{"compound": "Co₃Ni", "space_group": "#123", "method": "MACE-MPA-0 (machine-learned potential)", "unit-cell volume (Z = 2) [Å³]": 88.90, "volume per atom [Å³]": 11.11}
{"compound": "LaBiAl2O6", "space_group": "P-3m1", "method": "GGA-PBE", "conventional cell volume (Z = 1) [Å³]": 135.1}
{"compound": "Ag₃Pt", "space_group": "#221", "method": "PET-OMat-S (machine-learned potential)", "unit cell volume [Å³]": 68.12, "number of formula units Z": 1}
{"compound": "Zn₃MgS₄", "space_group": "#8", "method": "PBE+D3", "unit cell volume [Å³]": 326.9, "number of atoms in the cell": 16}
{"compound": "CrHf₂N₃", "space_group": "#71", "method": "r²SCAN", "unit cell volume [Å³]": 131.1, "number of formula units Z": 2}
{"compound": "RhNbP", "space_group": "#62", "method": "r²SCAN", "unit cell volume [Å³]": 170.2, "number of formula units Z": 4}
{"compound": "Ni₃CuPt₆Ru₆", "space_group": "#42", "method": "r²SCAN", "unit-cell volume [Å³]": 868.8, "number of formula units Z": 4}
{"compound": "Sc2Sn2O7", "space_group": "C2/m", "method": "LAK", "volume of the unit cell [Å³]": 324.0, "number of formula units Z": 2, "volume per atom [Å³]": 14.73}